First-principles data

r2SCAN0 gives Pt2Hf3O10 (space group C2/m) a magnetic moment of 0.00 μB per formula unit. r2SCAN predicts that CoNiRhIr (space group R3m) has a net moment of 0.00 μB/formula unit. r2SCAN gives Sc4MoN4 (space group Cmcm) a net magnetic moment of 0.00 μB per formula unit. r2SCAN+rVV10 gives Na2DyCl5 (space group P21/c) (remark: 4f moments left out) a net magnetic moment of 0.00 μB/formula unit. r2SCAN gives IrCo2Ni (space group P3m1) (remark: another spin order may be lower) a net moment of 5.10 μB/formula unit. r2SCAN gives Hf2ReIr (space group P4/mmm) a total magnetization per formula unit of 0.00 Bohr magnetons. r2SCAN+D3(BJ) predicts that W2VS5Te (space group P3m1) (remark: another spin order may be lower) has a magnetic moment per formula unit of 0.90 μB. HSE06 gives KLaNiWO6 (space group P21/m) a total magnetic moment per formula unit of 0.00 μB. OFR2 predicts that Fe4IrPdGe2 (space group P-4m2) (remark: another spin order may be lower) has a net magnetic moment of 9.71 μB per formula unit. r2SCAN predicts that epsilon-bismuth trioxide (space group Pccn) has a total spin moment of 0.00 μB per formula unit. rev-vdW-DF2 predicts that rubidium chlorate (space group R3m) has a total magnetic moment of 0.00 μB per formula unit. r2SCAN+rVV10 predicts that CrZn4 (space group I4/m) has a total magnetic moment of 3.81 μB per formula unit.